calcite-type chromium borate
functional: SCAN
remark: other calculations of this phase find no net moment
net moment: 3.0 μB/formula unit

CeRhSi₂ in Cmcm
functional: r²SCAN+rVV10
net moment: 0.00 μB/formula unit

V3Cr2Ga6 in Pmmn
functional: GGA-PBE
remark: another spin order may be lower
net moment: 0.54 μB/formula unit

NiPtAl in Pnma
functional: r²SCAN
net moment: 0.00 μB/formula unit

BiGeTe₃ in P3̄1m
functional: r²SCAN+D4
net moment: 0.00 μB/formula unit

B₂EuIr₂LaN₂ in P4mm
functional: r²SCAN
net moment: 6.70 μB/formula unit

Al6GeTcSi16O42(O2)3 in P1
functional: r²SCAN+rVV10
remark: the magnetic order is undecided
net moment: 3.00 μB/formula unit

Cs2B12Br12 in R-3
functional: r²SCAN+rVV10
net moment: 0.00 μB/formula unit

C₃GaNb₄ in P6₃/mmc
functional: r²SCAN+rVV10
net moment: 0.00 μB/formula unit

InSe₄Y₈ in I4/m
functional: r²SCAN
net moment: 0.00 μB/formula unit

Al₂BaGe₂ in I4/mmm
functional: GGA-PBE
net moment: 0.00 μB/formula unit

CdMgTe₂ in R3m
functional: r²SCAN
net moment: 0.00 μB/formula unit

Co₃CuN in Pm3̄m
functional: r²SCAN
net moment: 4.92 μB/formula unit

AuBi₃Ca₅ in P6₃/mcm
functional: r²SCAN
net moment: 0.00 μB/formula unit

V3S2Se4 in P-3m1
functional: r²SCAN
remark: another spin order may be lower
net moment: 3.15 μB/formula unit

As₂Au₂CaSr in P6̄2m
functional: r²SCAN+rVV10
net moment: 0.00 μB/formula unit

diiron phosphide (Fe₂P) in Fm3̄m
functional: GGA-PBEsol
remark: another spin order may be lower
net moment: 1.99 μB/formula unit

Cs₂HAsO₄·2H₂O in P2₁/c
functional: r²SCAN+rVV10
net moment: 0.00 μB/formula unit

Au₂CoSc₃ in P4/mmm
functional: r²SCAN
net moment: 0.00 μB/formula unit

cadmium iodate (Cd(IO₃)₂) in P2₁
functional: r²SCAN+rVV10
net moment: 0.00 μB/formula unit

K3In13As10 in R3m
functional: r²SCAN+rVV10
net moment: 0.00 μB/formula unit

Ca2Rh3Ge5 in Ibam
functional: r²SCAN
net moment: 0.00 μB/formula unit

MnFeHfGa2 in I-4m2
functional: HSE06
remark: another spin order may be lower
net moment: 6.65 μB/formula unit

Nb₃Ta₃Te₈ in P6̄
functional: r²SCAN+rVV10
net moment: 0.00 μB/formula unit

RbBaZn[B(OH)4]F4 in I-4
functional: r²SCAN
net moment: 0.00 μB/formula unit

AlBaCl₂GaGe₂Mg₃O₁₀ in P2₁
functional: HSE06
net moment: 0.00 μB/formula unit

C₃CrSiTi in P3m1
functional: r²SCAN+SOC
remark: another spin order may be lower
net moment: 2.00 μB/formula unit

C₁₃H₁₄Cl₂CoN₂ in Imm2
functional: r²SCAN+rVV10
net moment: 0.00 μB/formula unit

AuCs₂N₁₂Ti₉ in P1̄
functional: r²SCAN
net moment: 0.00 μB/formula unit

BaFe₂Nb₄O₁₄ in P1̄
functional: r²SCAN+U
net moment: 0.00 μB/formula unit

HgF4 in P21/c
functional: optB86b-vdW
net moment: 0.00 μB/formula unit

Ga₃Ni₂ in P4̄c2
functional: r²SCAN
net moment: 0.00 μB/formula unit